Compound, Space group, System, Theory, Remark, Result
RhGeTe, Pbca, N on Te's site, HSE06, -, ε(0/−1) − Ev 0.14 eV; Ec − ε(0/−1) 0.52 eV
AlInN2, "Pna2_1, #33", Sn_In defect, HSE06, -, ε(+1/0) − Ev 2.75 eV; Ec − ε(+1/0) 0.03 eV
AuAsO4, "C2/c, #15", "V_O defect, site 8f at 0.18 0.09 0.78", HSE06, further charges may be stable, ε(0/−1) − Ev 3.16 eV; Ec − ε(0/−1) 0.56 eV
HfZrO4, Pc, "Mg on Hf's site next to Si on Hf's site, an ordered alloy", r2SCAN, some electrons of Mg_Hf–Si_Hf(-4) may be the host's own; Mg_Hf–Si_Hf(-4) may not be converged, ε(−2/−4) − Ev 4.47 eV
Na2UO9P2, "Pna2_1, #33", "V_O defect, site 4a at 0.22 0.53 0.25", HSE06, further charges may be stable, ε(+2/+1) − Ev 0.62 eV; Ec − ε(+2/+1) 3.69 eV; ε(+1/0) − Ev 3.16 eV; Ec − ε(+1/0) 1.15 eV
amorphous O0.6667Ge0.3333, -, "P_O defect, mean over sites", r2SCAN, the same calculation in HSE06 failed its lab check; a learned potential made the glass, ε(+1/0) − Ev 2.44 eV; ε(0/−1) − Ev 2.95 eV; ε(+1/−1) − Ev 2.70 eV
double perovskite TaInSr2O6, -, Ti_Ta defect, HSE06, -, ε(+1/−1) − Ev 1.13 eV; Ec − ε(+1/−1) 4.72 eV; ε(−1/−2) − Ev 5.09 eV; Ec − ε(−1/−2) 0.75 eV
Ba3P2Se8, "P2_1/c, #14", Se_i defect, r2SCAN+rVV10 with HSE06 band edges, -, ε(+2/0) − Ev 0.37 eV; Ec − ε(+2/0) 1.66 eV; ε(0/−2) − Ev 1.56 eV; Ec − ε(0/−2) 0.47 eV
chalcopyrite MgSiP2, -, As_Si defect, r2SCAN with HSE06 band edges, -, ε(+1/0) − Ev 1.65 eV; Ec − ε(+1/0) 0.35 eV
Y2SrO4, "Fd-3m, #227", O_i defect, HSE06, -, ε(+1/0) − Ev 0.45 eV; Ec − ε(+1/0) 4.83 eV; ε(0/−2) − Ev 2.77 eV; Ec − ε(0/−2) 2.50 eV
RbTiO5P, "Pna2_1, #33", H_i defect, DD-RSH-CAM, -, ε(+1/0) − Ev 4.72 eV
BiIn3S4, Cc, "S vacancy, site 4a at 0.37 0.22 0.07", HSE06, further charges may be stable, ε(+2/0) − Ev 0.97 eV; Ec − ε(+2/0) 0.23 eV
Mg2In2Se5, P-3m1, Mg vacancy, r2SCAN+rVV10 with HSE06 band edges, -, ε(−1/−2) − Ev 1.01 eV; Ec − ε(−1/−2) 0.44 eV
In3AsP2, Cc, "In vacancy, site 4a at 0.01 0.41 0.01", r2SCAN+rVV10 with HSE06 band edges, -, ε(+1/−3) − Ev 0.87 eV; Ec − ε(+1/−3) 0.20 eV
La2MgZnTe5, Cmc21, "F on Te's site, site 4a at 0 0.29 0.02", r2SCAN+rVV10 with HSE06 band edges, further charges may be stable, ε(+1/0) − Ev 1.34 eV; Ec − ε(+1/0) 0.04 eV
cubic BAs, -, V_B defect, r2SCAN, at or just beyond a band edge in HSE06, ε(+1/0) − Ev -0.10 eV
NbKS2, "P6_3/mmc, #194", V_S defect, r2SCAN with HSE06 band edges, -, ε(0/−1) − Ev 1.01 eV; Ec − ε(0/−1) 0.28 eV
ZnBe2S3, Fdd2, interstitial H, r2SCAN with HSE06 band edges, -, ε(+1/−1) − Ev 2.28 eV; Ec − ε(+1/−1) 1.82 eV
amorphous O0.7143Nb0.2857, -, "Al_Nb defect, mean over sites", HSE06, this method failed its lab check; a learned potential made the glass, ε(0/−1) − Ev 2.31 eV; Ec − ε(0/−1) 2.01 eV; ε(−1/−2) − Ev 1.21 eV; Ec − ε(−1/−2) 3.11 eV; ε(0/−2) − Ev 1.76 eV; Ec − ε(0/−2) 2.56 eV
15R-ZnS, "R3m, #160", "V_S defect, site 3a at 0 0 0.58", DD-RSH-CAM, -, ε(+2/0) − Ev 1.97 eV; Ec − ε(+2/0) 2.17 eV; ε(0/−1) − Ev 3.65 eV; Ec − ε(0/−1) 0.49 eV; ε(−1/−2) − Ev 3.86 eV; Ec − ε(−1/−2) 0.28 eV
Sc2S3, "P-1, #2", "Cl_S defect, site 2i at 0.35 0.22 0.38", HSE06, -, ε(+1/0) − Ev 2.19 eV; Ec − ε(+1/0) 0.04 eV
ScInSe2, R3m, interstitial H, r2SCAN+rVV10 with HSE06 band edges, -, ε(0/−1) − Ev 0.00 eV; Ec − ε(0/−1) 0.39 eV
RbMoO6I, "Pna2_1, #33", Rb_i defect, DD-RSH-CAM, further charges may be stable, ε(+1/0) − Ev 4.05 eV; Ec − ε(+1/0) 1.08 eV
C, "Fd-3m, #227", Si_C–Si_C complex, r2SCAN, -, ε(+1/0) − Ev 0.01 eV; ε(0/−2) − Ev 4.53 eV
CuAl3P2Se2, P-4m2, P vacancy, r2SCAN with HSE06 band edges, further charges may be stable, ε(+1/−1) − Ev 1.01 eV; Ec − ε(+1/−1) 0.90 eV
Li8PbO6, R-3, Cl on O's site, HSE06, further charges may be stable, ε(+1/0) − Ev 3.44 eV; Ec − ε(+1/0) 0.65 eV; ε(0/−1) − Ev 3.47 eV; Ec − ε(0/−1) 0.61 eV
TaI2Cl3, "P-1, #2", "O_Cl defect, site 2i at 0.1 0.78 0.61", HSE06, -, ε(+1/0) − Ev 0.67 eV; Ec − ε(+1/0) 1.78 eV; ε(0/−1) − Ev 0.87 eV; Ec − ε(0/−1) 1.58 eV
ZrF4, P21/c, interstitial Cu, r2SCAN with HSE06 band edges, further charges may be stable, ε(+3/+2) − Ev 0.78 eV; Ec − ε(+3/+2) 7.06 eV; ε(+2/+1) − Ev 4.22 eV; Ec − ε(+2/+1) 3.62 eV; ε(+1/0) − Ev 6.47 eV; Ec − ε(+1/0) 1.37 eV
Bi2Sr2O5, "P2_1/m, #11", "Sr_Bi defect, site 2e at 0.62 0.25 0.04", r2SCAN with HSE06 band edges, further charges may be stable, ε(+2/+1) − Ev 0.42 eV; Ec − ε(+2/+1) 2.79 eV
Y7LaO12, "C2/c, #15", Mg_La defect, r2SCAN with HSE06 band edges, -, ε(0/−1) − Ev 1.09 eV; Ec − ε(0/−1) 4.48 eV
4H-SiC, -, Ge_Si–H_i complex, r2SCAN, -, ε(+1/−1) − Ev 1.37 eV
BaMg3C4O12, "R32, #155", Ni_Mg defect, HSE06, -, ε(0/−1) − Ev 4.98 eV; Ec − ε(0/−1) 1.83 eV; ε(−1/−2) − Ev 5.87 eV; Ec − ε(−1/−2) 0.94 eV; ε(−2/−4) − Ev 6.34 eV; Ec − ε(−2/−4) 0.48 eV